DFT results

When the (10-10) surface plane of CoGa3Ti2 (#194) (8.7 Å slab) is calculated with PBEsol+DMFT, the Sommerfeld coefficient γ is 22.188 mJ/(mol K²). When Co2HfSi2 (I4/mmm) (+3.6% shear strain between [100] and [001]) is calculated with PBEsol+DMFT, the Sommerfeld coefficient γ is 7.600 mJ/(mol K²). We ran PBEsol+DMFT on OSeTi2 (#189) and found that its Sommerfeld coefficient γ is 1.020 mJ/(mol K²). When a (001)-oriented slab of Al3Mn4 (slab thickness ca. 10 Å, Miller indices {100} in the underlying cubic lattice, Cd substitution at the outermost Al positions) is calculated with PBEsol+DMFT, the Sommerfeld coefficient γ is 27.076 mJ/(mol K²). When As3P2SbSc3Ti3 (#8) is calculated with PBEsol+DMFT, the Sommerfeld coefficient γ is 14.20 mJ/(mol K²). We ran PBEsol+DMFT on InSiTi2 (#123) and found that its Sommerfeld coefficient γ is 5.968 mJ/(mol K²). We ran PBEsol+DMFT on Al2Ru (#139) and found that its Sommerfeld coefficient γ is 0.648 mJ/(mol K²). We ran PBEsol+DMFT on NNiScSe (#123) and found that its Sommerfeld coefficient γ is 4.816 mJ/(mol K²). When NbSi4V2W (#25) is calculated with PBEsol+DMFT, the Sommerfeld coefficient γ is 13.320 mJ/(mol K²). We ran PBEsol+DMFT on C2CoLa (#129) and found that its Sommerfeld coefficient γ is 3.548 mJ/(mol K²). When gamma′-Co3Ti (uniaxial strain ∥ [111]: +1.5%) is calculated with PBEsol+DMFT, the Sommerfeld coefficient γ is 23.656 mJ/(mol K²). We ran PBEsol+DMFT on VW (#227) ((111)-plane biaxial strain: -0.75%) and found that its Sommerfeld coefficient γ is 5.412 mJ/(mol K²). We ran PBEsol+DMFT on Ag3Ti2 (#139) and found that its Sommerfeld coefficient γ is 26.235 mJ/(mol K²). When NbSi2Ta2 (#127) is calculated with PBEsol+DMFT, the Sommerfeld coefficient γ is 8.095 mJ/(mol K²). We ran PBEsol+DMFT on Co2Se2Tl (#139) and found that its Sommerfeld coefficient γ is 30.940 mJ/(mol K²). We ran PBEsol+DMFT on CrRh2 (#194) ((11-20)-plane biaxial strain: -1%) and found that its Sommerfeld coefficient γ is 6.882 mJ/(mol K²).